DFT results

Within r²SCAN, BaSrTe2 (R-3m) is found to have a unit-cell volume (hexagonal axes) of 489.9 Å³ and a number of atoms in the cell of 12.
Within PET-OMat-S (machine-learned potential), Au5Li (P-62m) is found to have a unit cell volume (Z = 1) of 104.2 Å³.
Pd20Zn3P6 (Fm-3m) was studied in r²SCAN, where its cell volume V (116 atoms) equals 1712 Å³ and its volume per atom equals 14.76 Å³.
Within r2SCAN+rVV10, MgScIrPt (F-43m) is found to have a cell volume of 253.7 Å³ and a number of atoms in the cell of 16.
Within LDA, PtIrNi2Al4 (Pmm2) is found to have a conventional cell volume (8 atoms) of 100.5 Å³.
YSc2Ni2 (P4/mbm) was studied in r²SCAN, where its unit cell volume equals 191.3 Å³, its number of formula units Z equals 2 and its volume per atom equals 19.13 Å³.
Within PET-MAD-S 1.6 (machine-learned potential), Fr2NaLiS2 (P-4m2) is found to have a cell volume V of 179.8 Å³ and a number of formula units Z of 1.
Ru2Al3 (I4/mmm) was studied in LAK, where its cell volume V (10 atoms) equals 138.2 Å³ and its volume per atom equals 13.82 Å³.
Within GGA-PBEsol, FeRuPt4Ni4 (P4mm) is found to have a volume of the conventional unit cell (10 atoms) of 127.5 Å³.
NbW3Co8 (P-4m2) was studied in r²SCAN, where its unit cell volume (Z = 1) equals 150.0 Å³.
Within r²SCAN, Cu8Ge3 (C2/m) is found to have a volume of the conventional unit cell of 276.5 Å³ and a number of atoms in the cell of 22.
Within OFR2, AgCu (Pm-3m) is found to have a volume of the conventional unit cell (2 atoms) of 28.16 Å³.
Rb5ZnGeBr3 (P-4m2) was studied in r²SCAN, where its unit-cell volume equals 1665 Å³ and its number of atoms in the cell equals 40.
Cu2HgGeS2Se2 (Fmm2) was studied in r²SCAN, where its cell volume V (Z = 4) equals 689.3 Å³ and its volume per atom equals 21.54 Å³.
PdSnS (P213) was studied in r2SCAN+rVV10, where its volume of the unit cell equals 232.1 Å³, its number of formula units Z equals 4 and its volume per atom equals 19.34 Å³.
Mg3Pd4Al2 (P-3m1) was studied in r2SCAN+SOC, where its unit-cell volume equals 138.5 Å³, its number of atoms in the cell equals 9 and its volume per atom equals 15.39 Å³.
Ni2PI (Cm) was studied in GGA-PBE, where its cell volume V (8 atoms) equals 146.4 Å³.
Within GGA-PBEsol, K3Co2BiO6 (C2/m) (remark: not the ground state) is found to have a unit cell volume (24 atoms) of 320.2 Å³.
SrCrF5 (C2/c) was studied in r2SCAN+U, where its cell volume (28 atoms) equals 439.0 Å³.
Within PBE+D3, CdS (P6_3/mmc) is found to have a unit-cell volume of 81.70 Å³ and a number of formula units Z of 2.
Within AM05, ordered GaAs0.75Sb0.25 (I-42m) is found to have a unit cell volume of 395.8 Å³ and a number of atoms in the cell of 16.
Ti3Pd5 (P4/mmm) was studied in PET-OMAD-S (machine-learned potential), where its unit cell volume (Z = 1) equals 120.2 Å³.
HfZrTiSe6 (R3) was studied in PBE+D3(BJ), where its unit-cell volume (hexagonal axes, 27 atoms) equals 621.7 Å³ and its volume per atom equals 23.02 Å³.
2H-SiGe was studied in r²SCAN, where its volume of the unit cell equals 85.20 Å³, its number of formula units Z equals 2 and its volume per atom equals 21.30 Å³.